Compound & Space group & Theory & Result \\
\hline
Na2Ta4O11 & R-3c & r2SCAN+rVV10 & volume of the unit cell (hexagonal axes, 102 atoms) 1216 Å³; volume per atom 11.92 Å³ \\
Be2 Ge1 P4 Sn1 & I$\bar{4}$ & GGA-PBEsol & volume of the unit cell (16 atoms) 294.2 Å³; volume per atom 18.39 Å³ \\
Ge4S3Te & R3m & DFT-LDA & volume of the unit cell (hexagonal axes) 557.3 Å³; number of atoms in the cell 24 \\
Rb$_4$TlH$_5$ (rubidium thallium hydride) & R$\bar{3}$m & GGA-PBEsol & volume of the unit cell (hexagonal axes) 722.3 Å³; number of formula units Z 3 \\
Ta-Mo compound TaMo & Pm$\bar{3}$m & r²SCAN & volume of the unit cell (Z = 1) 33.24 Å³; volume per atom 16.62 Å³ \\
Ni-Pt compound NiPt & P6$_3$/mmc & r²SCAN & volume of the unit cell 53.08 Å³; number of formula units Z 2 \\
BaEu$_2$Ir$_4$Ge$_{16}$ (barium europium iridium germanide) & I4/mmm & PBE+U & volume of the unit cell 967.4 Å³; number of atoms in the cell 46; volume per atom 21.03 Å³ \\
Zr$_2$NbC (zirconium niobium carbide) & C2/m & r²SCAN & volume of the unit cell (8 atoms) 139.2 Å³ \\